Simulation summary

diamond-cubic Ge (Fd-3m), (110) surface, ending in half a plane of Ge over Ge by r²SCAN => mean in-plane tensile surface stress 0.5 N/m
In₃Ni₁₂Ta (P4/mmm) by r²SCAN => total spin moment (SOC included) 1.45 μB per formula unit
TaY₃O₇ (Cmcm), O-site vacancy (V_{O}), 16h site at (0.2, 0.38, 0.53) by r²SCAN with HSE06 band edges (remark: The perfect crystal gains by a distortion that a defect or a carrier set off in another calculation, so it is probably unstable at 0 K, and these numbers are for the undistorted form) => zero-phonon line for hole capture in charge state 0 3.81 eV, Franck–Condon relaxation energy on hole trapping by the 0 charge state 1.16 eV, average phonon energy for hole capture in charge state 0 53 meV, lower limit of the Huang-Rhys parameter for hole capture at q = 0 21.7, classical nonradiative hole-trapping barrier (defect charge 0 before capture) 1.52 eV, emission peak energy for radiative hole capture in charge state 0 2.66 eV
W₃Ta (Immm), -3% (100) biaxial strain by PBEsol => mean atomic volume 15.6 Å3/atom
In₃Al₃P₅Bi (Cm) by PET-OMAD-S+D3(BJ) (machine-learned potential) => mean atomic volume 23.7 Å3/atom
Pd₂Y₇S₂ (Imm2) by r²SCAN => per-atom electron population of the occupied Y(4d) states 2.0, band center ε_4d − EF of occupied Y states -1.85 eV, per-atom electron population of the occupied Pd(4d) states 9.2, band center ε_4d − EF of occupied Pd states -3.65 eV, per-atom electron population of the occupied S(3p) states 4.7, band center ε_3p − EF of occupied S states -4.97 eV
Ti3GaC (P4/mbm) by r²SCAN => unscreened plasma energy of the conduction electrons 2.84 eV, energy of the lowest plasmon mode 17.26 eV, solar absorptance of an opaque sample 50 %, daylight transmission at 10 nm thickness 19 %, hyperbolic bandwidth 0.00 eV, mean imaginary dielectric constant ε₂ due to interband transitions at wavelengths of 800 to 2500 nm 22
calcium magnesium tungstate (P2₁/c) by r²SCAN => conduction-band density-of-states effective mass 1.9 m_0, conduction-band effective DOS at 300 K 6.8e+19 cm^-3, energy separation between the two lowest conduction bands 0.00 eV, effective mass (holes) 11 m_0, hole DOS mass mdh 14 m_0, 300 K effective density of valence-band states NV 1.4e+21 cm^-3
CdAgBa₃S₃F₃ (Pmmn), O-for-F substitution (O_{F}) by the study of a defect (r²SCAN, against HSE06's band edges, with one trapped carrier's self-interaction removed) => ΔHf of the defect at EF = E_VBM + Eg/2 in its most favorable growth limit 1.03 eV
Nd2Co15Ga2 (R-3m) by r²SCAN (remark: 4f levels left out) => calculated band gap 0.00 eV
rh-indium oxide, Sc-for-In substitution (Sc_{In}), sublattice concentration 1/16 by HSE06 => calculated maximum gap around the Fermi energy 2.986 eV, calculated ε(lowest unoccupied) − ε(highest occupied) 2.986 eV; vs experiment: undoped In2O3 (corundum (α), R-3c): optical gap = 3.7 eV
interface of AlₓGa₁₋ₓSb (x = 0.3125) with AlₓGa₁₋ₓSb (x = 0.125), strained to AlAs₀.₃₇₅Sb₀.₆₂₅ (001) by HSE06+SOC => conduction band offset ΔEc (positive if lower in Al₀.₃₁₂₅Ga₀.₆₈₇₅Sb) -0.072 eV, valence band offset ΔEv (positive if lower in Al₀.₁₂₅Ga₀.₈₇₅Sb) -0.086 eV, calculated bandgap of Al₀.₃₁₂₅Ga₀.₆₈₇₅Sb 0.955 eV, calculated bandgap of Al₀.₁₂₅Ga₀.₈₇₅Sb 0.797 eV